Calculated properties

PdAg2 in C2/m, no. 12 by r2SCAN => phonon-limited resistivity at 300 K along the best direction 1.94 μΩ cm